DFT results

ScTaRh₂Sb₂ (Pmn2₁); DFT (r2SCAN); average Sc Bader charge: 1.59 e; average Ta Bader charge: 1.45 e; average Rh Bader charge: -1.28 e; average Sb Bader charge: -0.24 e
Fe₂Ni₃Al (Cmmm); DFT (r2SCAN); average Fe Bader charge: 0.28 e; average Ni Bader charge: -0.81 e; average Al Bader charge: 1.87 e
Fe₃(SO₄)₄·2H₂O (P2₁/c); r2SCAN+U; average Fe Bader charge: 1.93 e; average H Bader charge: 0.64 e; average S Bader charge: 4.13 e; average O Bader charge: -1.38 e
Hf5MnFe4 (P4/mmm); DFT (r2SCAN); average Hf Bader charge: 1.21 e; average Mn Bader charge: -0.89 e; average Fe Bader charge: -1.28 e